## EuOs4Sb12 (space group Im-3)
r2SCAN meta-GGA results
cell volume (34 atoms): 823.4 Å³

## Cu2BeGeS4 (space group I-42m)
r2SCAN meta-GGA results
unit-cell volume (Z = 2): 274.2 Å³

## anti-CdCl2-type Cs2O (space group R-3m)
DFT (PBEsol) results
cell volume (hexagonal axes, Z = 3): 301.8 Å³
volume per atom: 33.54 Å³

## Cd5Mg2Te7 (space group R3m)
DFT (PBEsol) results
unit-cell volume (hexagonal axes, Z = 3): 1431 Å³

## Hf2Nb3Ni6Ir9 (space group R-3m)
r2SCAN meta-GGA results
unit cell volume (hexagonal axes, 60 atoms): 846.0 Å³

## Sr2MgCd2 (space group C2/m)
r2SCAN meta-GGA results
unit cell volume: 335.7 Å³
number of atoms in the cell: 10
volume per atom: 33.57 Å³

## KCuMnTe2 (space group I-4m2)
r2SCAN meta-GGA results
unit cell volume (10 atoms): 277.1 Å³
volume per atom: 27.71 Å³

## AuAgCu2In (space group R3m)
MACE-MPA-0 (machine-learned potential) results
unit cell volume (hexagonal axes): 257.0 Å³
number of formula units Z: 3

## Mg6B2N (space group P-6m2)
DFT (PBEsol) results
conventional cell volume: 278.3 Å³
number of formula units Z: 2

## Zr2TaC2N (space group P-3m1)
r2SCAN meta-GGA results
volume of the unit cell (6 atoms): 72.18 Å³

## Cs2AgBr7 (space group I4/mmm)
HSE06 hybrid DFT results
cell volume: 775.6 Å³
number of formula units Z: 2
volume per atom: 38.78 Å³

## Ta4Co2C (space group Fd-3m)
r2SCAN meta-GGA results
unit-cell volume (112 atoms): 1571 Å³
volume per atom: 14.03 Å³

## Y5GaSn2 (space group I4/mcm)
r2SCAN meta-GGA results
unit cell volume: 878.1 Å³
number of formula units Z: 4
volume per atom: 27.44 Å³

## BeHgS2 (space group Cm)
N12 results
cell volume: 299.8 Å³
number of atoms in the cell: 16

## MgZn5Se6 (space group P-62m)
PET-OMat-S (machine-learned potential) results
volume of the unit cell: 284.6 Å³
number of formula units Z: 1

## fcc Ru
r2SCAN meta-GGA results
conventional cell volume (4 atoms): 54.23 Å³
volume per atom: 13.56 Å³

## Ta4AlGe (space group F222)
DFT (PBE) results
volume of the conventional unit cell: 822.7 Å³
number of atoms in the cell: 48
volume per atom: 17.14 Å³

## Pd6SnTeS (space group I4mm)
r2SCAN meta-GGA results
cell volume: 317.5 Å³
number of formula units Z: 2

## Ag4Hg2SiGeSe4Te4 (space group C2)
DFT (PBEsol) results
cell volume (32 atoms): 902.8 Å³
volume per atom: 28.21 Å³

## AuF2 (space group Cmce)
rVV10 results
unit cell volume (Z = 4): 189.0 Å³

## BaAuSb (space group P63/mmc)
r2SCAN+rVV10 results
unit-cell volume: 184.0 Å³
number of atoms in the cell: 6

## ZrNb5N6 (space group R32)
r2SCAN meta-GGA results
volume of the unit cell (hexagonal axes, Z = 3): 398.7 Å³

## Ca7In3N2 (space group Cmmm)
r2SCAN meta-GGA results
volume of the conventional unit cell: 589.7 Å³
number of formula units Z: 2
volume per atom: 24.57 Å³

## NpAm6O12 (space group R-3)
r2SCAN meta-GGA results
unit cell volume (hexagonal axes, Z = 3): 863.0 Å³

## Ga2Al3As4Bi (space group R3m)
DFT (PBEsol) results
unit cell volume (hexagonal axes, Z = 3): 733.4 Å³

## CrAl3 (space group I4/mmm)
r2SCAN meta-GGA results
conventional cell volume: 117.6 Å³
number of formula units Z: 2

## K3Pt4Sn4 (space group I-43m)
DFT (PBE) results
cell volume V: 579.9 Å³
number of formula units Z: 2

## NaAu3TiTe4 (space group P-43m)
r2SCAN+rVV10 results
unit cell volume: 266.8 Å³
number of atoms in the cell: 9

## SrMnO3 (space group R-3c)
HSE06 hybrid DFT results
remark: not the ground state
unit-cell volume (hexagonal axes, 30 atoms): 326.0 Å³

## Be3SeS2 (space group P3m1)
r2SCAN meta-GGA results
cell volume: 91.98 Å³
number of atoms in the cell: 6

## Sc2Nb4Zn3C3 (space group C2/c)
r2SCAN meta-GGA results
cell volume: 725.3 Å³
number of formula units Z: 4

## RuN2 (space group Pnnm)
r2SCAN meta-GGA results
volume of the unit cell: 53.88 Å³
number of atoms in the cell: 6